Computed values

compound; symmetry; case; theory; remark; result
TaInZn2N4; Pmn2_1, orthorhombic; electrons as charge carriers; HSE06 + SOC; -; "(PF/τ)_max (300 K) 3.1 ×10¹⁰ W/(m K² s); (PF/τ)_max (600 K) 8.7 ×10¹⁰ W/(m K² s); (PF/τ)_max (900 K) 16 ×10¹⁰ W/(m K² s)"
Y4MnOSe6; P63mc; neutral Y vacancy, site 2b at 1/3 2/3 0, Y-rich; DFT (r2SCAN); -; ΔEf without atomic relaxation 8.29 eV
Cu6HfSi2; P4/mmm, tetragonal; -; DFT (r2SCAN); -; "Hf 5d orbital occupancy per atom 3.3; Hf 5d-band center vs. EF (occupied states) -3.02 eV; Cu 3d orbital occupancy per atom 9.7; Cu 3d-band center vs. EF (occupied states) -3.43 eV; Si 3p orbital occupancy per atom 3.2; Si 3p-band center vs. EF (occupied states) -4.57 eV"
ZnAg2IrSc4; R-3m, rhombohedral; at 8 GPa; DFT (LDA); -; DOS near EF (about ±0.2 eV) 0.730 states/eV per atom
Bi3Ga3Zr10; P-62m, hexagonal; neutral Ga_Zr defect (next to 3 Bi, 2 Ga and 10 Zr), 32-atom host supercell; DFT-PBEsol; -; DOS near EF (about ±0.4 eV) 0.693 states/eV per atom
Hg2Pb3Se3Te2; Cm, monoclinic; -; DFT (r2SCAN); doubtful: this method may have relaxed the cell to another structure than the given one; directional harmonic mean hole mass ⟨1/mh*⟩⁻¹ 0.411 m0
Zn5Ag7; C2/m, monoclinic; -; DFT (r2SCAN); -; calculated band-gap energy 0.00 eV
Be2Sm2GeO7; P-42_1m, tetragonal; -; DFT (r2SCAN); -; "dimensionless Fröhlich coupling strength for electrons 2.00; electron-polaron binding energy Eb 139 meV; m*_pol (electron) 0.76 m0; average longitudinal optical (LO) phonon energy 68 meV"
BiCr3B4O12; R32, rhombohedral; (10-11) surface, O-terminated, with O and B beneath, from the bulk band edges; hybrid DFT (HSE06); -; surface electron affinity χ 2.87 eV
ZnNdAsO; P4/nmm, tetragonal; -; DFT (r2SCAN); 4f levels left out; "band gap pressure coefficient -9.7 meV/GPa; calculated band gap volume deformation potential 0.74 eV; calculated volume deformation potential of the minimum direct band gap 0.74 eV; bulk modulus (K) 76.7 GPa"
FeSr2SbO6; I4/m, tetragonal; -; r²SCAN+U; -; "density-of-states mass of conduction electrons 1.6 m0; 300 K effective density of conduction-band states NC 5.1e+19 cm^-3; energy separation to the next conduction band of the same spin 0.13 eV; hole mass 1.0 m0; mdh* 2.3 m0; Nv at room temperature 9e+19 cm^-3"
CrTmGe; Pnma, orthorhombic; -; DFT (r2SCAN); -; E_f -0.64 eV per atom